Hf-Al-Sc-O glass (cation ratio Hf:Al:Sc = 70:18:12) by r2SCAN with HSE06's shift (remark: a learned potential made the glass) => calculated Tauc gap 5.59 eV, RI at 633 nm 2.050